Simulation summary

r²SCAN+rVV10 run on AuSb (P6₃/mmc) finished: shear modulus = 19 GPa, elastic modulus = 54 GPa
DFT (r2SCAN) run on Ti2AuN (Cmcm) finished: shear modulus = 77.6 GPa, elastic modulus = 205 GPa, negative ratio of transverse to axial strain = 0.32, theoretical density = 9.60 g cm⁻³, incompressibility K = 187 GPa, universal elastic anisotropy index = 1.5
DFT (r2SCAN) run on Cr₃B₂ (P4/mbm) finished: shear modulus = 217 GPa, elastic modulus = 506 GPa, negative ratio of transverse to axial strain = 0.17, theoretical density = 6.64 g cm⁻³, incompressibility K = 252 GPa, universal elastic anisotropy index = 0.03 [experiment: Cr3B2 (phase not stated): density = 6.1 g/cm³]
DFT (r2SCAN) run on SrYPd₂P₂ (P3̄m1) finished: shear modulus = 44.5 GPa, elastic modulus = 116 GPa, negative ratio of transverse to axial strain = 0.30, theoretical density = 6.13 g cm⁻³, incompressibility K = 94.0 GPa, universal elastic anisotropy index = 0.30